Calculated properties

W3MoC4 (Pmm2) by GGA-PBEsol → cell volume V (8 atoms) 82.04 Å³
sinoite (Si2N2O) by GGA-PBE → cell volume V 242.6 Å³, number of atoms in the cell 20
Ag1 Gd1 Tl1 (P-6m2) by r2SCAN meta-GGA → cell volume V 72.45 Å³, number of formula units Z 1
D03 Ta3W (Fm-3m) by EAM (force field) → cell volume V (Z = 4) 277.4 Å³
Al1 Co2 Ni3 Ta1 Ti1 (Pmm2) by EAM (force field) → cell volume V (Z = 1) 104.2 Å³, volume per atom 13.03 Å³
Nb6 Se1 Te1 (Pm-3) by HSE06 hybrid DFT → cell volume V 138.7 Å³, number of formula units Z 1
Au1 Nb2 Ta3 (Cmmm) by HSE06 hybrid DFT → cell volume V 212.0 Å³, number of atoms in the cell 12, volume per atom 17.67 Å³
Cl1 N1 Na2 O3 (P2/c) by r2SCAN+rVV10 → cell volume V 209.3 Å³, number of formula units Z 2, volume per atom 14.95 Å³
C1 Ge4 Nb1 Si4 (R3m) by DFT-LDA → cell volume V (hexagonal axes) 568.4 Å³, number of atoms in the cell 30
Ir2 Mg1 O4 (Fd-3m) by MACE-MPA-0 (machine-learned potential) → cell volume V (56 atoms) 657.6 Å³
As2 Ca1 Fe1 Rh1 (F222) by SevenNet-l3i5 (machine-learned potential) → cell volume V (20 atoms) 350.4 Å³
In1 Mg1 S2 (Fd-3m) by r2SCAN meta-GGA → cell volume V (64 atoms) 1290 Å³
Al3 Ga1 N4 (Imm2) by r2SCAN meta-GGA → cell volume V (16 atoms) 160.8 Å³, volume per atom 10.05 Å³
Cr1 Fe1 Te2 (P-3m1) by SevenNet-l3i5 (machine-learned potential) → cell volume V 81.92 Å³, number of atoms in the cell 4, volume per atom 20.48 Å³
AgCuAl3 (R3m) by EAM (force field) → cell volume V (hexagonal axes) 237.7 Å³, number of formula units Z 3
Na1 Sb1 Zn1 (P4/nmm) by r2SCAN meta-GGA → cell volume V 145.4 Å³, number of formula units Z 2, volume per atom 24.23 Å³
Be (P42/mnm) by rVV10 → cell volume V 31.63 Å³, number of atoms in the cell 4, volume per atom 7.907 Å³
Ge2 Pb1 Si8 Sn1 (P1) by r2SCAN meta-GGA → cell volume V (12 atoms) 275.1 Å³
Al1 Hf2 (P6_3/mmc) by r2SCAN meta-GGA → cell volume V 118.3 Å³, number of atoms in the cell 6
As1 Sc1 Te1 Y1 (R3m) by LAK → cell volume V (hexagonal axes, Z = 3) 310.4 Å³, volume per atom 25.87 Å³
Al4 As4 In1 N1 (R3m) by r2SCAN meta-GGA → cell volume V (hexagonal axes, 30 atoms) 637.2 Å³
SnGeAs2 (I-42d) by HSE06 hybrid DFT → cell volume V 403.8 Å³, number of formula units Z 4
TlMgRhI6 (P312) by GGA-PBEsol → cell volume V (Z = 1) 329.8 Å³, volume per atom 36.65 Å³
PdIn (R-3m) by GGA-PBE → cell volume V (hexagonal axes) 113.9 Å³, number of formula units Z 3, volume per atom 18.98 Å³